PET-OMat-S (machine-learned potential) predicts that HfGeN2 in R3m (remark: doubtful: it relaxed to a cell whose proportions differ from the given one's by over 8%) has a frequency of the lowest Γ-point optical mode (negative values denote imaginary frequencies) of 130.7 cm⁻¹. EAM (force field) predicts that Mo3Ti in Pm-3n has a frequency of the lowest Γ-point optical mode (negative values denote imaginary frequencies) of 160.6 cm⁻¹.